First-principles data

tetragonal copper(I) tetraiodomercurate(II) (P-42m) by PET-OMAD-S (machine-learned potential) → G_VRH 9.20 GPa, Hill-averaged Young's modulus 24.18 GPa, elastic constant C11 29.71 GPa, elastic constant C12 19.98 GPa, elastic constant C13 17.29 GPa, elastic constant C33 27.42 GPa
Ta3W2Ti (P3m1) by PET-MAD-S 1.6 (machine-learned potential) → G_VRH 47.68 GPa, Hill-averaged Young's modulus 130.4 GPa, elastic constant C11 236.9 GPa, elastic constant C12 134.7 GPa, elastic constant C13 123.7 GPa, elastic constant C33 242.8 GPa
Cd4HgSTe4 (Cm) by PET-OMAD-S (machine-learned potential) → G_VRH 13.84 GPa, Hill-averaged Young's modulus 37.50 GPa, ν_VRH 0.354, longitudinal wave speed c_L in a polycrystal 3.159 km/s, speed of sound (shear waves, polycrystal) 1.500 km/s, Θ_D (elastic) 157.9 K
GaAl4As4P (I-4m2) by PET-OMat-S (machine-learned potential) → G_VRH 41.27 GPa, Hill-averaged Young's modulus 103.1 GPa, elastic constant C11 131.3 GPa, elastic constant C12 25.08 GPa, elastic constant C13 49.13 GPa, elastic constant C33 105.7 GPa
trigonal Hf6SiAs2 (P3) by MACE-MPA-0 (machine-learned potential) → G_VRH 72.32 GPa, Hill-averaged Young's modulus 187.5 GPa, elastic constant C11 230.7 GPa, elastic constant C12 108.7 GPa, elastic constant C13 119.5 GPa, elastic constant C33 226.2 GPa
monoclinic Cu2HfSe3 (P2_1/m) by DFT-PBEsol → G_VRH 24.99 GPa, Hill-averaged Young's modulus 62.87 GPa, ν_VRH 0.258, longitudinal wave speed c_L in a polycrystal 3.216 km/s, speed of sound (shear waves, polycrystal) 1.837 km/s
rhombohedral SnCd3SeTe3 (R3m) by PET-OMAD-S (machine-learned potential) → G_VRH 22.51 GPa, Hill-averaged Young's modulus 59.18 GPa, elastic constant C11 82.41 GPa, elastic constant C12 35.75 GPa, elastic constant C13 41.64 GPa, elastic constant C33 75.34 GPa
monoclinic Sc4SnO8 (C2/m) by rigid-ion Morse (force field) (remark: doubtful: it relaxed to a cell whose proportions differ from the given one's by over 8%) → G_VRH 53.25 GPa, Hill-averaged Young's modulus 140.5 GPa, ν_VRH 0.319, longitudinal wave speed c_L in a polycrystal 7.110 km/s, speed of sound (shear waves, polycrystal) 3.666 km/s, Θ_D (elastic) 510.1 K
rhombohedral LuGaCO (R-3m) by SevenNet-l3i5+D3(BJ) (machine-learned potential) → G_VRH 84.09 GPa, Hill-averaged Young's modulus 213.6 GPa, elastic constant C11 283.2 GPa, elastic constant C12 95.63 GPa, elastic constant C13 100.4 GPa, elastic constant C33 236.3 GPa
HfCuGa (P-6m2) by PET-OMat-S (machine-learned potential) → G_VRH 73.59 GPa, Hill-averaged Young's modulus 184.4 GPa, elastic constant C11 233.4 GPa, elastic constant C12 78.91 GPa, elastic constant C13 85.98 GPa, elastic constant C33 164.5 GPa
V5CrC4 (Cm) by PET-OMat-S (machine-learned potential) → G_VRH 136.4 GPa, Hill-averaged Young's modulus 349.0 GPa, maximum zone-centre vibrational frequency of the computational cell 752.3 cm^-1, formation energy referenced to the Cmcm phases of Cr3C2 and V3C2 8.131 meV per atom, ν_VRH 0.280, longitudinal wave speed c_L in a polycrystal 8.574 km/s
tetragonal LiCaN (P4_2/mmc) by PET-MAD-S 1.6 (machine-learned potential) → G_VRH 41.27 GPa, Hill-averaged Young's modulus 102.8 GPa, elastic constant C11 147.7 GPa, elastic constant C12 29.75 GPa, elastic constant C13 31.68 GPa, elastic constant C33 126.9 GPa
tetragonal Cr4ZnGa (P4/nmm) by PET-OMat-S (machine-learned potential) (remark: not the ground state) → G_VRH 71.21 GPa, Hill-averaged Young's modulus 163.6 GPa, elastic constant C11 161.8 GPa, elastic constant C12 25.98 GPa, elastic constant C13 43.48 GPa, elastic constant C33 148.7 GPa
tetragonal CoCuSn4 (P4/mmm) by PET-OMat-S (machine-learned potential) → G_VRH 23.56 GPa, Hill-averaged Young's modulus 62.79 GPa, elastic constant C11 91.97 GPa, elastic constant C12 60.05 GPa, elastic constant C13 39.52 GPa, elastic constant C33 101.1 GPa
orthorhombic MgCdHgSe3 (Imm2) by PET-MAD-S 1.6 (machine-learned potential) → G_VRH 15.62 GPa, Hill-averaged Young's modulus 42.19 GPa, ν_VRH 0.351, longitudinal wave speed c_L in a polycrystal 3.476 km/s, speed of sound (shear waves, polycrystal) 1.667 km/s, Θ_D (elastic) 183.2 K
ScAuPd4 (F-43m), on the lattice of ErAuPd4 by PET-OMat-S (machine-learned potential) → G_VRH 44.83 GPa, Hill-averaged Young's modulus 119.4 GPa, elastic constant C11 165.3 GPa, elastic constant C12 95.05 GPa, elastic constant C44 52.77 GPa, ν_VRH 0.332
Hg4ZnS5 (I-4m2) by DFT-PBEsol → G_VRH 18.16 GPa, Hill-averaged Young's modulus 49.75 GPa, elastic constant C11 92.32 GPa, elastic constant C12 39.50 GPa, elastic constant C13 57.26 GPa, elastic constant C33 79.05 GPa
trigonal NaCdInCl6 (P312) by PET-MAD-S 1.6+D3(BJ) (machine-learned potential) → G_VRH 11.11 GPa, Hill-averaged Young's modulus 29.30 GPa, elastic constant C11 50.60 GPa, elastic constant C12 26.90 GPa, elastic constant C13 16.43 GPa, elastic constant C33 32.21 GPa
rhombohedral Ba2PdSe (R-3m) by MACE-MPA-0 (machine-learned potential) → G_VRH 16.52 GPa, Hill-averaged Young's modulus 42.32 GPa, elastic constant C11 53.28 GPa, elastic constant C12 19.41 GPa, elastic constant C13 21.60 GPa, elastic constant C33 57.98 GPa
rhombohedral Ge7S3Se4 (R3m) by PET-OMAD-S (machine-learned potential) → G_VRH 27.32 GPa, Hill-averaged Young's modulus 68.48 GPa, elastic constant C11 100.2 GPa, elastic constant C12 28.78 GPa, elastic constant C13 34.98 GPa, elastic constant C33 46.19 GPa
trigonal GaAl5As4Sb2 (P3m1) by DFT-PBEsol → G_VRH 32.92 GPa, Hill-averaged Young's modulus 84.18 GPa, elastic constant C11 109.9 GPa, elastic constant C12 44.47 GPa, elastic constant C13 32.05 GPa, elastic constant C33 133.7 GPa
rhombohedral BaPd2Ga (R-3m) by SevenNet-0 (machine-learned potential) → G_VRH 19.37 GPa, Hill-averaged Young's modulus 52.21 GPa, elastic constant C11 95.32 GPa, elastic constant C12 55.03 GPa, elastic constant C13 35.28 GPa, elastic constant C33 80.47 GPa
triclinic C4H5AsO4S (P-1) by rVV10 → G_VRH 4.79 GPa, Hill-averaged Young's modulus 12.75 GPa, ν_VRH 0.332, hole effective mass (harmonic mean over directions) 1.922 m0
cubic HgLaScCd (F-43m) by PET-OMat-S (machine-learned potential) → G_VRH 12.05 GPa, Hill-averaged Young's modulus 33.63 GPa, elastic constant C11 63.72 GPa, elastic constant C12 48.35 GPa, elastic constant C44 16.30 GPa, ν_VRH 0.395